Simulation summary

Compound & Symmetry & Functional & Result \\
\hline
Au$_{12}$Ag$_6$Cu & R-3, no. 148 & r²SCAN & volume of the conventional unit cell (hexagonal axes) 977.5 Å³; number of atoms in the cell 57 \\
Al$_4$SiC$_2$ & Fd-3m, no. 227 & r²SCAN & conventional cell volume (Z = 8) 777.8 Å³ \\
CaAu2Si2 & I4/mmm & vdW-DF-cx & cell volume V (10 atoms) 186.8 Å³ \\
Ca2Be(SO4)F4 & Amm2 & r2SCAN+rVV10 & unit cell volume 291.1 Å³; number of formula units Z 2 \\
MnNb$_4$ & I4/m, no. 87 & HSE06 & cell volume 164.7 Å³; number of atoms in the cell 10 \\
VCa$_2$N$_3$ & Cmcm, no. 63 & r²SCAN & unit cell volume 311.3 Å³; number of formula units Z 4; volume per atom 12.97 Å³ \\
ZrTa$_5$ & Cmmm, no. 65 & HSE06 & unit cell volume 226.1 Å³; number of formula units Z 2 \\
Hg6Si2O7 & C2/m & PBEsol & volume of the unit cell 505.5 Å³; number of atoms in the cell 30; volume per atom 16.85 Å³ \\
Ta2Ru3Rh3 & Pm & PBEsol & unit cell volume (Z = 1) 114.2 Å³; volume per atom 14.28 Å³ \\
BeLiKH$_4$ & P6$_3$, no. 173 & r²SCAN & volume of the unit cell (Z = 2) 172.9 Å³ \\
BaPtBiO6 & P312 & HSE06 & unit cell volume (9 atoms) 146.4 Å³ \\
PtSbSe & P2$_1$3, no. 198 & r2SCAN+rVV10 & volume of the unit cell (Z = 4) 257.4 Å³; volume per atom 21.45 Å³ \\
CuBiSCl$_2$ & Cmcm, no. 63 & vdW-DF3-opt2 & volume of the conventional unit cell (20 atoms) 431.6 Å³ \\
9R-ZnS & R3m & r²SCAN & unit cell volume (hexagonal axes, 18 atoms) 352.4 Å³; volume per atom 19.58 Å³ \\
AlIn$_2$BN$_4$ & Pm, no. 6 & PBEsol & cell volume 90.94 Å³; number of atoms in the cell 8 \\
In$_2$AgLiSe$_4$ & P2/m, no. 10 & r2SCAN+rVV10 & conventional cell volume 175.0 Å³; number of formula units Z 1 \\
Mn5ZnGa4 & P4/mmm & r²SCAN & volume of the conventional unit cell 140.8 Å³; number of formula units Z 1 \\
In$_5$Au & Cmmm, no. 65 & PBEsol & cell volume V 282.5 Å³; number of formula units Z 2 \\
Bi$_3$SbSe$_2$Te$_4$ & Pm, no. 6 & rev-vdW-DF2 & volume of the unit cell 323.7 Å³; number of formula units Z 1 \\
VTa$_2$N$_3$ & P-62m, no. 189 & SevenNet-0 (machine-learned potential) & volume of the conventional unit cell (Z = 1) 67.09 Å³; volume per atom 11.18 Å³ \\
In2O3 & P63/mmc & r²SCAN & cell volume V 134.2 Å³; number of atoms in the cell 10 \\
LuY$_3$O$_6$ & Cm, no. 8 & MACE-MPA-0 (machine-learned potential) & unit cell volume 271.5 Å³; number of atoms in the cell 20 \\
CuCdGe$_2$O$_6$ & R3, no. 146 & PBE & unit cell volume (hexagonal axes, Z = 3) 331.5 Å³ \\
ordered Ga$_{0.6}$Al$_{0.4}$P$_{0.4}$Sb$_{0.6}$ & R3m, no. 160 & r2SCAN+rVV10 & cell volume (hexagonal axes) 751.6 Å³; number of atoms in the cell 30; volume per atom 25.05 Å³ \\
magnesium aluminate spinel & - & r2SCAN+D3(BJ) & unit cell volume (Z = 8) 523.4 Å³; volume per atom 9.347 Å³ \\
half-Heusler NiTiSb & - & r²SCAN & unit cell volume 207.1 Å³; number of formula units Z 4 \\
LiClF$_4$ & I-4, no. 82 & r²SCAN & unit cell volume (12 atoms) 172.9 Å³ \\
Cs$_2$GeCl$_4$ & Cmcm, no. 63 & r2SCAN+rVV10 & unit-cell volume (Z = 4) 948.6 Å³; volume per atom 33.88 Å³ \\
CoMgB$_4$ & Cmmm, no. 65 & LDA & unit cell volume (24 atoms) 194.6 Å³ \\
HfZr3Ge2N2 & P3m1 & PBEsol & unit cell volume (8 atoms) 122.7 Å³ \\
Al$_4$RhCoIr & Amm2, no. 38 & HSE06 & unit cell volume (14 atoms) 195.8 Å³ \\
NiPtLaSi$_2$ & I4mm, no. 107 & LDA & volume of the conventional unit cell 167.2 Å³; number of atoms in the cell 10 \\